Calculated properties

| Compound | Symmetry | Functional | Harmonic heat capacity at 298 K by a learned potential [J/(mol K)] |
|---|---|---|---|
| MgPtMoO6 | P-1, no. 2 | PET-MAD, harmonic, at constant volume, on a structure that the potential relaxed and DFT didn't | 162.9 |
| V2OS3 | Pm, no. 6 | PET-OMat, harmonic, at constant volume, on a structure that the potential relaxed and DFT didn't | 126.6 |